{"formula": "Bi2RuSc3Zr3", "sg": "P-62m", "xc": "DFT-r2SCAN", "wavelength of the reflectance dip [nm]": 510, "reflectance at the dip minimum [%]": 43}
{"formula": "AsGeNa", "sg": "P63mc", "xc": "DFT-HSE06", "calculated smallest direct gap [eV]": 1.285}
{"formula": "ClLaTe", "sg": "P4/nmm", "xc": "r2SCAN+rVV10", "me* (∥ ab) [mₑ]": 0.35, "electron effective mass along c [mₑ]": 0.87}
{"formula": "dibarium silicide", "sg": "Pnma", "xc": "DFT-r2SCAN", "average atomic basin volume of barium from Bader analysis [Å^3]": 32.7, "average atomic basin volume of silicon from Bader analysis [Å^3]": 50.4}
{"formula": "NaAgTe", "sg": "Cmme", "xc": "MACE-MPA-0 (machine-learned potential)", "remark": "doubtful: it relaxed to a cell whose proportions differ from the given one's by over 8%", "lowest zone-center optical phonon frequency (negative if imaginary) [cm-1]": 34.34}
{"formula": "In2PdSn4Sr2", "sg": "I4/mmm", "xc": "DFT-r2SCAN", "imaginary part of the interband dielectric function at 3 eV": 11, "imaginary part of the interband dielectric function at 5 eV": 4.9}
{"formula": "B4Os5Sc2", "sg": "Pbam", "xc": "r2SCAN, with independent particles", "film k at 365 nm": 3.00, "365 nm refractive index (RI) of the film": 4.19}
{"formula": "La4RhSi3", "sg": "Pmm2", "xc": "DFT-r2SCAN", "shear modulus G [GPa]": 20.2, "E-modulus [GPa]": 54.9, "Poisson ratio": 0.36, "ρ_calc [g/cm3]": 6.04, "bulk modulus B [GPa]": 61.9, "universal elastic anisotropy (AU)": 2.1}
{"formula": "H4I5In4N", "sg": "P-4", "xc": "DFT-r2SCAN", "mean atomic volume [Å³ per atom]": 28.0}
{"formula": "CaCo2F8Mg", "sg": "Cmmm", "xc": "r2SCAN+U", "Pugh ratio (K/G)": 3.05, "speed of longitudinal sound waves [km s⁻¹]": 6.18, "transverse sound velocity [km s⁻¹]": 2.95, "mean sound speed [km s⁻¹]": 3.32, "Debye temperature [K]": 427, "κ_min [W/mK]": 1.3}
{"formula": "monoclinic hafnium oxide", "sg": "P21/c", "case": "pair made of a Ti atom occupying a Hf lattice site and a Mg atom occupying a Hf lattice site", "xc": "DFT-r2SCAN", "metastable (0/−) thermodynamic transition level above the valence band edge [eV]": 0.72, "metastable (−/2−) thermodynamic transition level above the valence band edge [eV]": 0.35}
{"formula": "hexagonal Pt2Si3 (0001) on top of trigonal HfSe2 (0001)", "xc": "r2SCAN+rVV10 with HSE06 band edges", "remark": "this method failed a lab check: a barrier's change between two metals on one substrate", "electron injection barrier [eV]": 0.14, "hole injection barrier [eV]": 0.86}
{"formula": "CrF2MnO", "sg": "P2/m", "xc": "r2SCAN+U", "calculated band gap [eV]": 2.22}
{"formula": "double perovskite Ba2MnMoO6", "xc": "r2SCAN+U", "single-crystal elastic constant C11 [GPa]": 208, "single-crystal elastic constant C12 [GPa]": 96.2, "single-crystal elastic constant C44 [GPa]": 78.5}
{"formula": "CaIrP2Ru", "sg": "P3221", "xc": "DFT-r2SCAN", "⟨ε2^inter⟩ (800–2500 nm)": 19}
{"formula": "Rh6TiV", "sg": "P4/mmm", "xc": "DFT-r2SCAN", "mean atomic volume [Å³ per atom]": 13.7}